DFT results

When the (110) surface of tetragonal spinel LiZnNbO4 (P4322) (ending in half a plane of Zn over Li2O2) is calculated with DFT (r2SCAN), the mean in-plane tensile surface stress is 0.4 N/m.

When the (111) surface of C15 PuPt2 (a half layer of Pt termination above Pu) is calculated with DFT (r2SCAN), the mean in-plane tensile surface stress is 2.1 N/m.

When the (112) surface of Cd2TeSe (P-4m2) (Cd termination above CdTeSe) is calculated with r2SCAN+rVV10, the mean in-plane tensile surface stress is 0.3 N/m.

When the (0001) surface of BaTa2O3(PO4)2 (R-3m) (ending in half a plane of Ba over O) is calculated with DFT (r2SCAN), the mean in-plane tensile surface stress is -0.2 N/m.

When the (20-1) surface of K2Co(HPO3)2·2H2O (C2/m) (K termination above O) is calculated with r2SCAN+U, the mean in-plane tensile surface stress is -0.1 N/m.

When the (001) surface of ErPt2Si2 (I4/mmm) (a half layer of Er termination above Si) is calculated with DFT (r2SCAN), the mean in-plane tensile surface stress is -0.5 N/m.

We ran DFT (r2SCAN) on the (010) surface of BiScO4 (Cmmm) (ending in O over BiScO2) and found that its mean in-plane tensile surface stress is 1.2 N/m.